Computed values

SCAN gives β-tungsten disilicide a cell volume V of 118.7 Å³ and a number of atoms in the cell of 9. HSE predicts that Cr3B4 [Immm] has a volume of the conventional unit cell of 107.9 Å³ and a number of atoms in the cell of 14. SevenNet-l3i5 (machine-learned potential) predicts that Sr3MgZr4O12 [P-42m] has a unit cell volume of 278.6 Å³ and a number of atoms in the cell of 20. SevenNet-0 (machine-learned potential) gives CoNiW2P4 [P-3m1] a conventional cell volume (8 atoms) of 107.9 Å³ and a volume per atom of 13.49 Å³. PET-OMat-S (machine-learned potential) gives Ag2Cr2TiSe6 [P-31m] a conventional cell volume of 234.6 Å³ and a number of formula units Z of 1. GGA-PBEsol predicts that BaPd2P4 [I4/mmm] has a cell volume V (14 atoms) of 272.0 Å³. MEAM (force field) predicts that NiAl3 [Pnma] has a unit cell volume of 237.0 Å³ and a number of formula units Z of 4. GGA-PBEsol gives Ca4Ni4Al [C2/m] a volume of the unit cell (18 atoms) of 357.1 Å³. GGA-PBEsol predicts that Mg3VO4 [P2/c] has a unit cell volume of 149.4 Å³, a number of atoms in the cell of 16 and a volume per atom of 9.335 Å³. r²SCAN gives Ho4GaS3 [Pm-3m] a unit-cell volume of 173.0 Å³, a number of atoms in the cell of 8 and a volume per atom of 21.62 Å³. r²SCAN predicts that Ba2PdO4 [I4/mmm] has a unit cell volume (Z = 2) of 218.0 Å³. r²SCAN+U gives Rb2MoF6 [I4/mmm] a volume of the conventional unit cell (18 atoms) of 326.7 Å³. PET-OMat-S (machine-learned potential) predicts that RuCoNi3Ag3 [P1] has a conventional cell volume of 110.4 Å³ and a number of formula units Z of 1. SevenNet-0+D3(BJ) (machine-learned potential) predicts that Mg10ZnCdO12 [P-1] has a cell volume V (24 atoms) of 233.5 Å³ and a volume per atom of 9.728 Å³. r²SCAN predicts that Rb7Mn2F11 [I4/mmm] has a conventional cell volume (Z = 2) of 772.8 Å³ and a volume per atom of 19.32 Å³. GGA-PBEsol predicts that MnPt4Ni3 [I4/mmm] has a volume of the unit cell (Z = 2) of 208.4 Å³. LDA gives NaSbTe2 [R-3m] a unit cell volume (hexagonal axes) of 357.2 Å³ and a number of formula units Z of 3. SOGGA predicts that MnCr2Co5 [Cmmm] has a cell volume (Z = 2) of 161.4 Å³. r²SCAN gives Re2Si [Cmcm] a volume of the unit cell of 163.0 Å³, a number of formula units Z of 4 and a volume per atom of 13.58 Å³. r²SCAN gives La2Pd5Sn [I4mm] a unit cell volume (Z = 2) of 337.4 Å³ and a volume per atom of 21.09 Å³. r²SCAN predicts that Lu2AlSi2 [Immm] has a volume of the conventional unit cell (10 atoms) of 188.7 Å³ and a volume per atom of 18.87 Å³. r²SCAN+rVV10 gives Zr2SnO2 [I4/mmm] a unit cell volume of 158.3 Å³ and a number of atoms in the cell of 10. RPBE predicts that calcium acetylide [I4/mmm] has a volume of the conventional unit cell of 101.3 Å³, a number of formula units Z of 2 and a volume per atom of 16.88 Å³. CAM-B3LYP predicts that CsMg4SbAs2 [P4/mmm] has a cell volume of 232.8 Å³ and a number of formula units Z of 1. r²SCAN predicts that B2 NiZn has a unit cell volume of 23.12 Å³, a number of atoms in the cell of 2 and a volume per atom of 11.56 Å³. r²SCAN predicts that Zr3CoAs2 [Pnma] has a conventional cell volume of 431.3 Å³, a number of atoms in the cell of 24 and a volume per atom of 17.97 Å³. r²SCAN gives Sr2Ca4As3F2 [I4/mmm] a cell volume V of 523.8 Å³ and a number of formula units Z of 2. r²SCAN+rVV10 gives Hg3Sb4Te4F28 [P-1] a unit cell volume of 633.0 Å³ and a number of atoms in the cell of 39. r²SCAN gives ZrNbSi2 [P21/c] a cell volume (Z = 20) of 1330 Å³ and a volume per atom of 16.62 Å³. r²SCAN gives Mg8Pt2Ag [C2/m] a conventional cell volume (Z = 2) of 446.4 Å³. r²SCAN predicts that LiMnS2 [P4/mmm] has a unit cell volume (4 atoms) of 62.40 Å³. GGA-PBEsol gives Zr2MoRu [Fm-3m] a cell volume (Z = 4) of 277.4 Å³.